| Formula | Method | Energy relative to the starting structure [eV] |
|---|---|---|
| Si: the Si(001) surface with 3 Al and 1 O added, structure cd44dc | PBEsol | -0.80 |